Computed values

According to HSE06, AlMo2O6 (space group #136) has a unit cell volume (18 atoms) of 181.6 Å³ and a volume per atom of 10.09 Å³.
At the PBEsol level, K4ZnAs2 (space group R-3m) shows a conventional cell volume (hexagonal axes) of 738.7 Å³, a number of formula units Z of 3 and a volume per atom of 35.18 Å³.
At the PBE level, K3Ag6NbP2S12 (space group #23) shows a cell volume V of 1159 Å³, a number of atoms in the cell of 48 and a volume per atom of 24.15 Å³.
According to r²SCAN, Rb2N2F (space group #12) has a unit cell volume of 215.2 Å³ and a number of formula units Z of 2.
According to LDA, gray As (space group R-3m) has a unit cell volume (hexagonal axes, 6 atoms) of 122.9 Å³.
At the r²SCAN level, CuAu2F6 (space group #15) shows a conventional cell volume (36 atoms) of 527.4 Å³.
According to MACE-MPA-0 (machine-learned potential), PbGeAs2 (space group I-42d) has a volume of the unit cell of 445.0 Å³ and a number of atoms in the cell of 16.
At the PBEsol level, Pb3CdS4 (space group #12) shows a unit-cell volume (16 atoms) of 386.3 Å³.
At the vdW-DF-cx level, KRbLaYTe4 (space group #10) shows a unit cell volume of 300.7 Å³ and a number of formula units Z of 1.
According to r²SCAN, sodium zinc fluoride (space group #161) has a unit cell volume (hexagonal axes, 30 atoms) of 357.6 Å³.
At the PBEsol level, FrPtClF5 (space group #8) (remark: doubtful) shows a volume of the unit cell (Z = 2) of 338.3 Å³ and a volume per atom of 21.14 Å³.
According to MACE-MPA-0 (machine-learned potential), IrPtNi2Si4 (space group Pm) has a cell volume V (8 atoms) of 109.1 Å³ and a volume per atom of 13.63 Å³.
According to r²SCAN, vacancy-ordered double perovskite Cs2SnCl6 (space group Fm-3m) has a conventional cell volume (Z = 4) of 1146 Å³.
At the HSE06 level, lithium disulfide (space group #194) shows a cell volume of 130.0 Å³, a number of atoms in the cell of 8 and a volume per atom of 16.26 Å³.
According to vdW-DF-cx, InGaAlSb3 (space group #44) has a unit cell volume (Z = 2) of 378.9 Å³ and a volume per atom of 31.57 Å³.
According to r2SCAN+rVV10, Co2Zn3Sb4 (space group #194) has a unit cell volume (18 atoms) of 350.3 Å³.